formula	space group	system	method	remark	result
1L HfSe2/Ti (11-20) interface	-	-	r2SCAN+rVV10 with HSE06 band edges	the sheet didn't stay whole; this method failed a lab check: a barrier's change between two contacts, against spectra	n-type SBH 0.391 eV; p-type SBH 0.745 eV
MoZrS4	Pmmn	under uniaxial strain of +3.6% in the [100] direction, other dimensions fixed	HSE06+D3(BJ)	-	total energy per atom referenced to zero strain 13.74 meV/atom; longitudinal stress in uniaxial tension (+) or compression (−) 6.194 GPa
Al11Ti5	P4mm	under uniaxial strain of +2.4% in the [110] direction	BEEF-vdW	-	atomic volume 16 Å^3/atom
YAgCa2	P4mm	-	mBEEF	-	atomic volume 33 Å^3/atom
Hf2Ni4ZnAl	P-3m1	-	r²SCAN	-	dNN(Ni–Al) 2.43 Å; dNN(Ni–Zn) 2.43 Å; dNN(Hf–Ni) 2.67 Å
CeLi2Cs3Br8	P-3m1	-	HSE06	-	magnitude of the largest Ce magnetic moment within atomic spheres 0.99 Bohr magnetons
DyCsS2	P6_3/mmc	n-type carriers	HSE06	-	absolute Seebeck coefficient S(T = 300 K) at doping level N = 1e+18 cm⁻³ -511 uV/K; absolute Seebeck coefficient S(T = 300 K) at doping level N = 1e+19 cm⁻³ -315 uV/K; absolute Seebeck coefficient S(T = 300 K) at doping level N = 1e+20 cm⁻³ -138 uV/K; absolute Seebeck coefficient S(T = 300 K) at doping level N = 1e+21 cm⁻³ -32 uV/K
AlPtMnTi	F-43m	-	r²SCAN	-	phonon free energy Fph(50 K) 44 meV/atom; phonon free energy Fph(100 K) 42 meV/atom; phonon free energy Fph(200 K) 31 meV/atom; phonon free energy Fph(298 K) 9 meV/atom; phonon free energy Fph(600 K) -97 meV/atom; phonon free energy Fph(1000 K) -296 meV/atom
PbAgCe (10-10)	P6_3mc	4.2 Å thick film	PBEsol	-	surface formation energy 1.1 J m⁻²
Zr3Ho4O12 (01-2)	P-1	-	r2SCAN+rVV10	4f levels left out	surface electron affinity at the semilocal level 2.03 eV; surface semilocal IP 6.73 eV
Li2SiWO6	R3	-	PBEsol	-	elastic constant C33 131.9 GPa; elastic constant C44 22.83 GPa; Poisson's ratio νH in the Hill approximation 0.296; polycrystalline longitudinal sound velocity 5.523 km s⁻¹; S-wave velocity of the polycrystalline material 2.973 km s⁻¹; θD from elastic constants 463.3 K
PbSi3CGe3	Amm2	-	HSE06	-	lowest optical phonon frequency at Γ (imaginary shown as negative) 52.99 cm⁻¹
SnDy3C	Pm-3m	-	r²SCAN	-	electron–phonon mass-enhancement parameter λ 0.29; proportion of the total e-ph coupling strength λ carried by the three lowest-lying branches 26 %; superconducting critical temperature Tc in the absence of 4f moments 0.00 K; anisotropic superconducting Tc neglecting 4f magnetic moments 0.00 K; γ (with electron-phonon mass enhancement) 6.1 mJ/(K² mol of formula units); total DOS at the Fermi level (both spins) 0.40 per eV per atom
C10H8Cl2Fe	C2/c	-	r2SCAN+rVV10	-	mean Bader charge on iron atoms 0.82 e; mean Bader charge on carbon atoms -0.11 e; mean Bader charge on hydrogen atoms 0.09 e; mean Bader charge on chlorine atoms -0.25 e
HgAg2SiSe2S2	P1	-	r2SCAN+rVV10	-	incompressibility 49 GPa
Ge3C	R3m	-	PBEsol	-	lowest optical phonon frequency at Γ (imaginary shown as negative) 77.76 cm⁻¹; phonon-induced electrical resistivity parallel to the basal plane at 300 K 43.21 μΩ·cm; 300 K lattice-scattering resistivity along c 169.4 μΩ·cm; EPC constant λ 0.290; electron MFP at 300 K 8.590 nm